DFT results

crystal  space group  method  result
MgFe2Br8  C2/m  r²SCAN+U+rVV10  VB1–VB2 splitting in the spin channel of the VBM 0.00 eV
MgNi2TeO6  P2_1/c  r²SCAN+U  VB1–VB2 splitting in the spin channel of the VBM 0.00 eV
Na2Eu(CO3)F3  Pbca  DFT-r2SCAN  VB1–VB2 splitting in the spin channel of the VBM 0.00 eV; separation of the valence-band edges of the two spin channels 0.19 eV
β-VO(SO4)  Pnma  r²SCAN+U  VB1–VB2 splitting in the spin channel of the VBM 0.00 eV
Sr2BiFeO6  Fm-3m  r²SCAN+U  VB1–VB2 splitting in the spin channel of the VBM 0.74 eV
NiAlAtO6  P4_2nm  r²SCAN+U  VB1–VB2 splitting in the spin channel of the VBM 0.00 eV
CrO(SeO4)  P-1  DFT-r2SCAN  VB1–VB2 splitting in the spin channel of the VBM 0.05 eV
Na2ReCl6  R-3  r²SCAN+rVV10  VB1–VB2 splitting in the spin channel of the VBM 0.11 eV
RaMnS2  Cmcm  r²SCAN+rVV10  VB1–VB2 splitting in the spin channel of the VBM 0.00 eV
Ca3CrN3  Cmcm  DFT-r2SCAN  VB1–VB2 splitting in the spin channel of the VBM 0.64 eV
Cu2V2O7 (copper(II) pyrovanadate)  C2/m  DFT-r2SCAN  VB1–VB2 splitting in the spin channel of the VBM 0.05 eV
CsRu(AsO4)2  P-3  DFT-r2SCAN  VB1–VB2 splitting in the spin channel of the VBM 0.22 eV